Calculated properties

Calculations on half-Heusler NbRhSn (for T = 600 K) with r2SCAN yield a phonon thermal conductivity (κph) of 8.6 W/(m K), a lattice thermal conductivity κ_pure of isotopically pure material of 8.7 W/(m K), a phonon thermal conductivity for a grain size of 100 nm of 5.6 W/(m K), a lattice thermal diffusivity αL of 4.1 mm²/s, an isochoric heat capacity Cv of 2.09 MJ/(m³ K) and a heat-capacity-weighted phonon–phonon linewidth in per cent of frequency of 1.0.

Calculations on Fm-3m CeO2(111) on F-43m AlP(111)A, fit 2 with r2SCAN+rVV10 yield a work of separation (WoS) of 2.12 J/m^2, a shortest nearest-neighbor distance across the interface of 1.79 angstrom and an interfacial dipole energy of -0.384 eV.

Calculations on Mg6Sn3Bi [Cmc21] with r2SCAN yield a main component Vzz of the EFG tensor at Bi of -33.9 ×10²¹ V/m², an EFG asymmetry (Bi) of 0.07, an abs(CQ) for Bi of 346 MHz and a highest nuclear quadrupole resonance frequency of bismuth of 57.7 MHz.

With DFT (HSE06), we obtain for Bi2NiO6 [P42/mnm] (start: HSE06) a HSE06 starting-point band gap for G0W0 of 0.63 eV.

With r2SCAN, we obtain for YSc2Ga [Cmcm] a main component Vzz of the EFG tensor at Ga of 7.39 ×10²¹ V/m², an EFG asymmetry (Ga) of 0.16, an abs(CQ) for Ga of 30.5 MHz and a highest nuclear quadrupole resonance frequency of gallium of 15.3 MHz.

With r2SCAN, we obtain for Mg3RhAu [Cmcm] a mean atoms-in-molecules (AIM) charge on Mg of 1.53 e, a mean atoms-in-molecules (AIM) charge on Rh of -2.29 e and a mean atoms-in-molecules (AIM) charge on Au of -2.29 e.

Calculations on Sc6CN2S3 [C2/m] with r2SCAN yield a bare plasma frequency ωpl of 4.00 eV, an rms band velocity at the Fermi level of 5.53 ×10⁵ m/s, a ρ0λ product of 17.7 ×10⁻¹⁶ Ω m², a minimum plasma frequency of 3.15 eV, a largest principal plasma frequency of 4.43 eV and a ρ × λ (best axis) of 14.9 ×10⁻¹⁶ Ω m².

With r2SCAN0, we obtain for cubic Sc2O3 [Ia-3] an E_f of -3.95 eV per atom. Experimentally, it has a formation enthalpy of -1909 kJ/mol (C-type (bcc), 298.15 K).

With r2SCAN, we obtain for WCoP [Pnma] a main component Vzz of the EFG tensor at P of -2.51 ×10²¹ V/m² and an EFG asymmetry (P) of 0.93.

With r2SCAN, we obtain for Sr2Pt3Sn4Ge [P-4m2] a main component Vzz of the EFG tensor at Sr of -2.12 ×10²¹ V/m², an EFG asymmetry (Sr) of 0.39, an abs(CQ) for Sr of 15.6 MHz, a highest nuclear quadrupole resonance frequency of strontium of 2.58 MHz, a main component Vzz of the EFG tensor at Ge of -14.2 ×10²¹ V/m² and an EFG asymmetry (Ge) of 0.00.

Calculations on BiScRuO6 [P-31c] with r2SCAN yield a saturation magnetization of 0.22 T and a P(EF) of 60 %.

With r2SCAN, we obtain for LaRuB4 [Pbam] a 5d orbital population per La atom (occupied states) of 2.0, an occupied La 5d band center relative to the Fermi level of -4.10 eV, a 4f orbital population per La atom (occupied states) of 0.2, an occupied La 4f band center relative to the Fermi level of -2.40 eV, a 4d orbital population per Ru atom (occupied states) of 7.0 and an occupied Ru 4d band center relative to the Fermi level of -2.94 eV.

With AMSET in r2SCAN, we obtain for ScAlCO [P63mc] (temperature: 300, carriers: holes, doping: 19) an AMSET hole drift mobility at room temperature of 88 cm²/(V s), a thermoelectric power from AMSET for 10¹⁹ holes/cm³ at room temperature of 334 uV/K and a p-type PF_max (AMSET, 300 K) of 26.5 μW/(cm K²).

Calculations on BaCdSnP2 [Cc] (temperature: 300) with Boltzmann equation in PET-MAD, on a structure that the potential relaxed and DFT didn't yield a direction-averaged lattice thermal conductivity at room temperature from the phonon BTE with a machine-learning interatomic potential of 3.28 W/(m K), a phonon thermal conductivity in the direction of highest conductivity at room temperature from Boltzmann transport calculations with an ML potential of 3.65 W/(m K), a min. principal κL (300 K, BTE, MLIP) of 3.03 W/(m K), a ratio of maximum to minimum directional lattice thermal conductivity at room temperature from the Boltzmann transport equation with a machine learning interatomic potential of 1.20, an orientation-averaged phonon thermal conductivity at room temperature excluding phonon-isotope scattering (BTE with MLIP force constants) of 3.31 W/(m K) and an average phonon broadening relative to mode frequency at room temperature from the BTE with a machine-learning force field of 2.14 %.

Calculations on MnPd4Cu4 [I4/mmm] with r2SCAN yield a saturation magnetization of 0.45 T and a P(EF) of -11 %.

Calculations on La4PtGa3 [Pmm2] with r2SCAN yield a mean atoms-in-molecules (AIM) basin volume for La of 25.8 Å3, a mean atoms-in-molecules (AIM) basin volume for Pt of 30.9 Å3 and a mean atoms-in-molecules (AIM) basin volume for Ga of 27.8 Å3.

Calculations on interstitial K in K5AuP2 [P63/mmc] (in the growth that favours it most) with r2SCAN+rVV10 with HSE06 band edges yield a formation energy (charge +1, Fermi level at VBM) of -0.42 eV and a formation energy (charge 0, Fermi level at VBM) of 0.76 eV.

With r2SCAN, we obtain for BaLa2Ru [Pmmn] a mean atoms-in-molecules (AIM) basin volume for Ba of 50.3 Å3, a mean atoms-in-molecules (AIM) basin volume for La of 35.6 Å3 and a mean atoms-in-molecules (AIM) basin volume for Ru of 33.7 Å3.

Calculations on a dilute Cu solute in NbVP [Pnma] with r2SCAN (remark: it replaces P) yield a heat of solution ΔH_sol at the solubility limit of -0.40 eV and a solute relaxation volume of 1.7 Å³ per solute atom.

With r2SCAN, we obtain for KNaLiAs [P63mc] a magnetic moment of 0.00 μB/atom.

With r2SCAN, we obtain for Ti5MnIr4 [P4/mmm] an E_f of -0.81 eV per atom.

Calculations on Im-3m Nb(110) on P213 RuSi(110) with r2SCAN+rVV10 yield a shortest nearest-neighbor distance across the interface of 2.44 angstrom and an interfacial dipole energy of -0.56 eV.

With r2SCAN+rVV10, we obtain for KTbGeS4 [P21] (for T = 300 K) a frequency at which the normalised accumulated lattice thermal conductivity for 100 nm crystallites reaches 50% of 39 cm^-1 and a frequency at which the normalised accumulated lattice thermal conductivity for 100 nm crystallites reaches 90% of 134 cm^-1.

Calculations on Tl3V5O14 (10-11) [P31m] (different surface termination) with r2SCAN+U+rVV10 (remark: may be polar) yield a surface energy σ of 0.61 J/m^2.

Calculations on ZrZn2Ge [I4/mmm] with r2SCAN yield an imaginary part of the interband dielectric function at 3 eV of 19 and an imaginary part of the interband dielectric function at 5 eV of 10.

With PET-OMAD-S (machine-learned potential), we obtain for NbVRe2B4 [Amm2] an elastic Debye temperature θD of 574.3 K.

Calculations on WTe2 [P-6m2] with r2SCAN+rVV10 and r2SCAN yield a frequency of the most intense Raman mode of 183 cm^-1, an area % of the strongest Raman peak of 89, a Raman efficiency (strongest line) of 3700 ×10⁻⁹ per cm per sr, a combined scattering efficiency of all Raman-active modes of 4200 ×10⁻⁹ per cm per sr and an average ion-clamped dielectric constant of 13.54.

With HSEsol, we obtain for CaAl2S4 [I422] an electron effective mass m* of 0.45 mₑ.

With r2SCAN+rVV10, we obtain for Cs3Ce2ScTe6 [C2/m] an energy above hull (E_hull) of 15 meV/atom, an atomization energy per atom of 4.12 eV per atom, a ρ of 5.17 g cm⁻³ and a ΔEf with SOC of -1.592 eV per atom.

With r2SCAN, we obtain for Mn2Pd3Pt4 [C2/m] an elastic constant C11 of 285 GPa, an elastic constant C12 of 165 GPa, an elastic constant C13 of 132 GPa, an elastic constant C22 of 257 GPa, an elastic constant C23 of 173 GPa and an elastic constant C33 of 292 GPa.

With r2SCAN, we obtain for Sn3GeO8 [Immm] a calculated Eg^dir of 1.77 eV and a calculated fundamental gap including spin–orbit effects of 1.78 eV.

With r2SCAN, we obtain for Y6InP2S3 [C2/m] a closest Y–S contact distance of 2.75 angstrom, a closest Y–P contact distance of 2.78 angstrom and a closest Y–In contact distance of 2.94 angstrom.